r²SCAN run on C2GaSc4Si [P-6m2] finished: absorption cross section per particle volume (C_abs/V) for a small sphere immersed in water, 400 to 700 nm = 22 μm²/μm³, absorption cross section per particle volume (C_abs/V) for a small sphere immersed in water, 700 to 1350 nm = 5.3 μm²/μm³